TiPdSi (Pnma, orthorhombic) by DFT-r2SCAN → polycrystalline shear modulus in the Voigt-Reuss-Hill approximation 94.31 GPa, Hill-averaged Young's modulus 240.5 GPa, Poisson's ratio (Hill) 0.275, longitudinal wave speed c_L in a polycrystal 6.653 km/s, transverse sound velocity v_t of the polycrystalline aggregate 3.705 km/s, Debye temperature derived from elastic moduli 501.5 K
AlGaSb₂(001) covered by BeAu by DFT-r2SCAN → interfacial energy per unit area (γ_int) 0.70 J m⁻²
KTiI₃ (P1, triclinic) by r²SCAN+U+rVV10 → hole eff. mass (a direction) 2.0 m0, effective mass of holes along c* 28 m0, effective hole mass parallel to b 41 m0
Ba2GeSe4 (P21/m) by DFT-r2SCAN → fixed-lattice dE_CBM/dT at 300 K -0.52 meV/K, zero-point renormalization of the conduction band minimum at fixed lattice parameters -80 meV, conduction band edge shift at 300 K (fixed lattice) -197 meV
Cs3Rb3CdBr8 (R-3m) by DFT-HSE06 → calculated minimum direct band gap 4.60 eV, calculated E_g (with SOC) 4.44 eV, calculated smallest direct gap including spin–orbit coupling (SOC) 4.53 eV
ordered Cd₀.₅Zn₀.₅Te (R3m, rhombohedral), p-type carriers by HSE06 + SOC → thermoelectric power (TEP) at 900 K with doping of 1e+18 per cubic centimetre 600 μV K⁻¹, thermoelectric power (TEP) at 900 K with doping of 1e+19 per cubic centimetre 404 μV K⁻¹, thermoelectric power (TEP) at 900 K with doping of 1e+20 per cubic centimetre 223 μV K⁻¹, thermoelectric power (TEP) at 900 K with doping of 1e+21 per cubic centimetre 81 μV K⁻¹
ordered Hg₀.₅Cd₀.₅Te(100) surface (Pbam, orthorhombic) by r²SCAN+rVV10 (remark: perhaps lowered by a distortion) → surface energy σ 0.28 J m⁻²
K₂Li₂CeSe₄ (C2/m, monoclinic) by r²SCAN+rVV10 → 46 component of the elastic stiffness tensor in Voigt notation 1.6 GPa
In2AlBP4 (Amm2) by PET-OMAD-S (machine-learned potential) → frequency of the lowest Γ-point optical mode (negative values denote imaginary frequencies) 58.79 cm-1
alpha-CdCrO₄ by DFT-r2SCAN → energy above the ground-state hull 0.0 meV atom⁻¹, cohesive energy 4.36 eV/atom, ρ 4.41 g/cc [measured: density = 4.5 g/cm³ (orthorhombic, 298 K)]
Na₂CdSnO₄ (P2/m, monoclinic) by DFT-r2SCAN → effective hole mass parallel to b 1.0 m0, m_h at 6° to the (100) plane normal 18 m0
SnPdTe3Se (P3m1) by DFT-HSE06 (remark: doubtful: it includes the strain energy of another functional's geometry) → E_f -0.20 eV/atom
La2NI3 (C2/m), at 300 K by r²SCAN+rVV10 → phonon frequency below which 50% of the heat is carried for a grain size of 100 nm 42 cm-1, phonon frequency below which 90% of the heat is carried for a grain size of 100 nm 138 cm-1
Li₃In₂ (R3̄m, rhombohedral) by r²SCAN, intrinsic part, bands filled at 300 K → r2SCAN spin Hall conductivity with spin polarization parallel to the spin current 75 ħ/e S/cm, σ_SH (r2SCAN) 134 ħ/e S/cm
non-crystalline Al₂O₃, point defect Au_Al, arithmetic mean over sites by DFT-HSE06 (remark: this method missed its lab check; a learned potential made the glass) → vertical transition level (0 → -1) relative to the valence band maximum 4.44 eV, vertical defect level below E_c, charge state 0 to -1 1.03 eV, vertical transition level (-1 → 0) relative to the valence band maximum 0.83 eV, vertical defect level below E_c, charge state -1 to 0 4.64 eV, vertical transition level (-1 → -2) relative to the valence band maximum 4.71 eV, vertical defect level below E_c, charge state -1 to -2 0.76 eV
C₁₆H₁₄CuIN₂S₃ (P1̄, triclinic) by r²SCAN+rVV10 → modulus of rigidity 4.4 GPa, modulus of elasticity 11.7 GPa, ν 0.34, ρ 2.00 g/cc, modulus of hydrostatic compression 9.7 GPa, universal anisotropy index A^U 3.5
ScSbS₃ (P2₁/m, monoclinic) by r²SCAN+rVV10 → calculated smallest direct gap including spin–orbit coupling (SOC) 1.19 eV
La₃MgAg₂ (P4/mmm, tetragonal) by DFT-r2SCAN (remark: metallic, and in good metals electrons carry most of the heat) → bulk modulus divided by modulus of rigidity 2.57, P-wave velocity V_P 3.34 km/s, transverse elastic wave velocity v_t 1.69 km/s, average elastic wave velocity v_m 1.90 km/s, Debye temperature 184 K, minimum lattice thermal conductivity κ_min 0.40 W m⁻¹ K⁻¹
Cd₃IrO₆ (Ia3̄, cubic) by DFT-r2SCAN → atomic volume 13.6 Å³/atom
Y₄PNS₂ (P2/m, monoclinic) by DFT-r2SCAN → interband ε_2 at 3 eV 3.5, interband ε_2 at 5 eV 6.5
ZnTe (F-43m), Cl on Te's site next to a vacancy of Te by DFT-HSE06 (remark: v_Te can rearrange into a lower defect) → binding energy E_b for E_F at the VBM (energy released on pairing) -0.52 eV
Y6RuRh5 (Cmmm) by DFT-r2SCAN → electronic DOS at the Fermi energy 0.39 per eV per atom
Gd₇Cu₁₆TaO₃₂ (C2, monoclinic) by r²SCAN+U → modulus of rigidity 67 GPa, modulus of elasticity 178 GPa
NbMoGe2Si2 (Amm2) by DFT-PBEsol → E_f -0.42 eV/atom
Ca₂SnS₄ (Ama2, orthorhombic) by r²SCAN+rVV10 shifted to the HSE06 gap → n_∞ 2.32, ε_inf 5.36, n at 589 nm 2.44, long-wavelength birefringence 0.075, optical birefringence at 589 nm 0.085, Abbe number V_d 14
non-crystalline HfSiO₄, point defect W_Hf, arithmetic mean over sites by DFT-HSE06 (remark: this method missed its lab check; a learned potential made the glass; often inside a band) → vertical transition level (0 → -1) relative to the valence band maximum 5.98 eV, vertical defect level below E_c, charge state 0 to -1 -0.04 eV
Cu2CdGeTe2S2 (C2), N on Te's site, in the growth that favours it most by r²SCAN with HSE06 band edges → E_f(q = 0, E_F = E_VBM) 3.48 eV, E_f(q = -1, E_F = E_VBM) 3.52 eV
K₃Np₃HfS₈ (R3̄m, rhombohedral) by r²SCAN+rVV10 shifted to the HSE06 gap → n_∞ 2.52, ε_inf 6.33, n at 589 nm 2.84, long-wavelength birefringence 0.580, optical birefringence at 589 nm 0.925, direct absorption onset at α = 1 μm⁻¹ 1.12 eV
CuPdCl₄ (P1̄, triclinic) by DFT-HSE06 → calculated E_gap 2.44 eV
monoclinic Y2O3 (C2/m), +1.5% uniaxial strain along [100] by DD-RSH-CAM → calculated E_gap 7.06 eV [measured: unstrained Y2O3 (cubic, Ia-3): band gap = 5.6 eV]
TaPdPt (Ama2, orthorhombic) by DFT-r2SCAN → modulus of rigidity 75.4 GPa, modulus of elasticity 205 GPa, ν 0.36, ρ 16.7 g/cc, modulus of hydrostatic compression 241 GPa, universal anisotropy index A^U 2.6
SnSSe, neutral S-on-Se antisite in a sheet, 24-atom cell, from the pure elements by DFT-PBEsol → formation energy -0.16 eV